{"compound": "NiPtZnAl", "space_group": "F-43m", "method": "r²SCAN", "unit cell volume (16 atoms) [Å³]": 209.1}
{"compound": "CsRbGeBr4", "space_group": "I4mm, no. 107", "method": "GGA-PBEsol", "unit cell volume (Z = 2) [Å³]": 511.4}
{"compound": "TiNbMoC2", "space_group": "R3m, no. 160", "method": "GGA-PBEsol", "unit cell volume (hexagonal axes, 15 atoms) [Å³]": 178.6}
{"compound": "ZnSn2O3", "space_group": "Cm, no. 8", "method": "GGA-PBE", "cell volume [Å³]": 410.9, "number of atoms in the cell": 24}
{"compound": "MgHgO2", "space_group": "C2, no. 5", "method": "GGA-PBEsol", "cell volume [Å³]": 115.4, "number of atoms in the cell": 8}
{"compound": "CaHfSiGeO7", "space_group": "P1, no. 1", "method": "r²SCAN", "conventional cell volume [Å³]": 140.9, "number of atoms in the cell": 11}
{"compound": "Sr3Ti2O6", "space_group": "I4/mmm", "method": "r²SCAN", "volume of the unit cell (22 atoms) [Å³]": 306.9}
{"compound": "Ba4NI4F", "space_group": "I222", "method": "r²SCAN+rVV10", "unit cell volume (20 atoms) [Å³]": 722.6}